MgFeGe [P4/nmm], double counting: fixed, bands: r2scan, kelvin: 600 by r2SCAN+DMFT at 600 K with a fixed double counting → share of the density of states projected onto magnetic ions at the poorer gap edge in dynamical mean-field theory (0 if there is no gap or a wide band sets it) 0.00 %
ilmenite-type MnGeO<sub>3</sub> [R-3] by PBEsol+DMFT at 600 K → share of the density of states projected onto magnetic ions at the poorer gap edge in dynamical mean-field theory (0 if there is no gap or a wide band sets it) 0.00 %
antiperovskite InTi<sub>3</sub>N by PBEsol+DMFT at 600 K with a fixed double counting → share of the density of states projected onto magnetic ions at the poorer gap edge in dynamical mean-field theory (0 if there is no gap or a wide band sets it) 0.00 %
Co3Ga2Sb2 [Immm] by PBEsol+DMFT at 600 K with a fixed double counting → share of the density of states projected onto magnetic ions at the poorer gap edge in dynamical mean-field theory (0 if there is no gap or a wide band sets it) 0.00 %, DMFT average long-lived local moment per Co atom 0.26 Bohr magnetons
Y3TiPd4Sb4 [P-43m], double counting: fixed, bands: pbesol, kelvin: 600 by PBEsol+DMFT at 600 K with a fixed double counting → share of the density of states projected onto magnetic ions at the poorer gap edge in dynamical mean-field theory (0 if there is no gap or a wide band sets it) 0.00 %
Pd<sub>5</sub>Te [C2/m] by PBEsol+DMFT at 600 K with a fixed double counting → share of the density of states projected onto magnetic ions at the poorer gap edge in dynamical mean-field theory (0 if there is no gap or a wide band sets it) 0.00 %
MnRe [Pmc2<sub>1</sub>] by PBEsol+DMFT at 600 K with a fixed double counting → share of the density of states projected onto magnetic ions at the poorer gap edge in dynamical mean-field theory (0 if there is no gap or a wide band sets it) 0.00 %
Mo<sub>2</sub>Si<sub>2</sub>O<sub>7</sub> [Fdd2] by r2SCAN+DMFT at 600 K → share of the density of states projected onto magnetic ions at the poorer gap edge in dynamical mean-field theory (0 if there is no gap or a wide band sets it) 84 %
Al<sub>2</sub>Cr<sub>3</sub>V [P4mm], double counting: fixed, bands: r2scan, kelvin: 600 by r2SCAN+DMFT at 600 K with a fixed double counting → share of the density of states projected onto magnetic ions at the poorer gap edge in dynamical mean-field theory (0 if there is no gap or a wide band sets it) 0.00 %
GaMn<sub>3</sub>N [Pm-3m], double counting: fixed, bands: pbesol, kelvin: 600 by PBEsol+DMFT at 600 K with no U on the anions and a fixed double counting → share of the density of states projected onto magnetic ions at the poorer gap edge in dynamical mean-field theory (0 if there is no gap or a wide band sets it) 0.00 %
Mg7NiO8 [P4/mmm] by r2SCAN+DMFT at 600 K → share of the density of states projected onto magnetic ions at the poorer gap edge in dynamical mean-field theory (0 if there is no gap or a wide band sets it) 47 %
Co<sub>4</sub>B<sub>6</sub>O<sub>13</sub> [I-43m], double counting: following, bands: pbesol, kelvin: 600 by PBEsol+DMFT at 600 K → share of the density of states projected onto magnetic ions at the poorer gap edge in dynamical mean-field theory (0 if there is no gap or a wide band sets it) 85 %
Nb<sub>2</sub>AlO<sub>6</sub> [P4<sub>2</sub>/mnm], double counting: following, bands: pbesol, kelvin: 600 by PBEsol+DMFT at 600 K → share of the density of states projected onto magnetic ions at the poorer gap edge in dynamical mean-field theory (0 if there is no gap or a wide band sets it) 0.00 %
NbTiLaCaO<sub>6</sub> [Cc], double counting: fixed, bands: pbesol, kelvin: 600 by PBEsol+DMFT at 600 K with a fixed double counting → share of the density of states projected onto magnetic ions at the poorer gap edge in dynamical mean-field theory (0 if there is no gap or a wide band sets it) 0.00 %
Ru<sub>2</sub>WLi [Fm-3m] by r2SCAN+DMFT at 600 K with a fixed double counting → share of the density of states projected onto magnetic ions at the poorer gap edge in dynamical mean-field theory (0 if there is no gap or a wide band sets it) 0.00 %
V<sub>4</sub>HfO<sub>6</sub> [Pnma], double counting: following, bands: pbesol, kelvin: 600 by PBEsol+DMFT at 600 K → share of the density of states projected onto magnetic ions at the poorer gap edge in dynamical mean-field theory (0 if there is no gap or a wide band sets it) 62 %